Calculated properties

Formula  Symmetry  Functional  Result
GaPd5  P-62m, #189  PBEsol  formation enthalpy -0.32 eV/atom
C3H3AgN2O3S  P21/c  r2SCAN+rVV10  46 component of the elastic stiffness tensor in Voigt notation 2.7 GPa